Computed values

Calculations on the (100) surface plane of tetragonal Pd4Ni5 [I4/mmm, No. 139] (7.8 Å thick layer) with PBEsol+DMFT yield an electronic specific heat coefficient of 212.67 mJ/(mol K²).

With PBEsol+DMFT, we obtain for TiWN [Imma] an electronic specific heat coefficient of 3.786 mJ/(mol K²).